{"formula": "tetragonal Zr2C", "sg": "P4_2/mnm, #136", "xc": "PET-OMat-S (machine-learned potential)", "volume of the conventional unit cell (6 atoms) [Å³]": 103.1}
{"formula": "Mo2RhNi", "sg": "P4/mmm", "xc": "PET-OMat-S (machine-learned potential)", "unit cell volume [Å³]": 55.81, "number of formula units Z": 1}
{"formula": "Li2CoSiO4", "sg": "Pmn21", "xc": "r²SCAN+U", "unit-cell volume [Å³]": 162.2, "number of formula units Z": 2}
{"formula": "trigonal NiAuSn2", "sg": "P-3m1, #164", "xc": "DFT (PBEsol)", "conventional cell volume (Z = 1) [Å³]": 76.87}
{"formula": "monoclinic CoCu3Al5", "sg": "P2/m, #10", "xc": "DFT (r2SCAN)", "remark": "doubtful", "unit cell volume (9 atoms) [Å³]": 139.0}
{"formula": "YMg2Co2", "sg": "Cmcm", "xc": "DFT (r2SCAN)", "unit cell volume (20 atoms) [Å³]": 386.6, "volume per atom [Å³]": 19.33}
{"formula": "monoclinic Ag2In2SSe3", "sg": "C2, #5", "xc": "DFT (r2SCAN)", "unit cell volume [Å³]": 433.9, "number of atoms in the cell": 16, "volume per atom [Å³]": 27.12}
{"formula": "tetragonal LaY3Ag2", "sg": "P4/mmm, #123", "xc": "SevenNet-l3i5 (machine-learned potential)", "unit cell volume (6 atoms) [Å³]": 168.5, "volume per atom [Å³]": 28.08}
{"formula": "orthorhombic Cu2SnSeS2", "sg": "Cmc2_1, #36", "xc": "DFT (r2SCAN)", "unit-cell volume (Z = 4) [Å³]": 504.0, "volume per atom [Å³]": 21.00}
{"formula": "Lu8Zr7N6", "sg": "R3m", "xc": "DFT (r2SCAN)", "volume of the unit cell (hexagonal axes, 63 atoms) [Å³]": 1150}
{"formula": "C15H13N3O2", "sg": "Pc", "xc": "r²SCAN+rVV10", "unit-cell volume [Å³]": 631.0, "number of formula units Z": 2}
{"formula": "rhombohedral MgCd5ZnTe7", "sg": "R3m, #160", "xc": "DFT (PBEsol)", "volume of the unit cell (hexagonal axes, 42 atoms) [Å³]": 1392}
{"formula": "h-MnScO3", "xc": "DFT (r2SCAN)", "unit cell volume (30 atoms) [Å³]": 327.0}
{"formula": "hexagonal PdZn11", "sg": "P6_3/mmc, #194", "xc": "DFT (r2SCAN)", "volume of the conventional unit cell (24 atoms) [Å³]": 335.5}
{"formula": "cubic TaNbCr4", "sg": "F-43m, #216", "xc": "DFT (r2SCAN)", "volume of the unit cell (24 atoms) [Å³]": 329.0}
{"formula": "monoclinic SnSe2", "sg": "P2_1/c, #14", "xc": "SevenNet-0+D3(BJ) (machine-learned potential)", "remark": "doubtful: it relaxed to a cell whose proportions differ from the given one's by over 8%", "conventional cell volume [Å³]": 702.9, "number of formula units Z": 8}